First-principles data

formula	space group	method	magnetic moment [μB/formula unit]
germanium monoselenide	Cmc21, #36	r2SCAN+D4	0.00
Ti2Ta2AgCu5	P4mm, #99	WC	0.47